First-principles data

Q: What does r2SCAN+rVV10 give for ZrAsTe (Immm)?
A: The unit cell volume is 273.5 Å³ and the number of atoms in the cell is 12.